DFT results

With DFT-r2SCAN, we obtain for quicklime (P63/mmc, No. 194) (temperature: 300 K) a frequency at 50% cumulative lattice thermal conductivity of 146 cm⁻¹ and a frequency at 90% cumulative lattice thermal conductivity of 262 cm⁻¹.